Calculated properties

ZnTiF6 (space group Fm-3m), under an applied pressure of 12 GPa by evGW0@r²SCAN => computed band gap 10.14 eV
Mg2Sn2AsP3 (space group C2), absolute temperature 600 K by r²SCAN+rVV10 => frequency below which heat is carried (50%) 41 cm-1, frequency below which heat is carried (90%) 95 cm-1
CsAg2I2Cl (space group Cmcm) by r²SCAN+rVV10 => mean Bader basin volume (Cs) 39.4 Å³, mean Bader basin volume (Ag) 22.7 Å³, mean Bader basin volume (I) 48.5 Å³, mean Bader basin volume (Cl) 29.0 Å³
NbNi3Ge2 (space group P6_3/mmc) by r2SCAN meta-GGA => lattice constant a 4.013 Å, lattice constant c 11.05 Å, density 8.931 g/cm³, mean distance to the nearest neighbour 2.434 Å
wurtzite-stannite Cu2MnSiS4, absolute temperature 300 K by r2SCAN meta-GGA => lattice thermal conductivity within one 100 nm grain (a) 2.2 W/(m K), lattice thermal conductivity within one 100 nm grain (b) 1.9 W/(m K), lattice thermal conductivity within one 100 nm grain (c) 2.3 W/(m K)
Y2H2SeS3 (space group Pm) by PET-OMat-S+D3(BJ) (machine-learned potential) => lowest optical phonon at the zone centre (negative if imaginary) 49.88 cm⁻¹
In3O3N (space group R-3m) by r²SCAN with spin–orbit coupling => r2SCAN gap with the coupling 0.55 eV
UBe13 (space group Fm-3c) by r2SCAN meta-GGA => net magnetic moment 0.00 μB/atom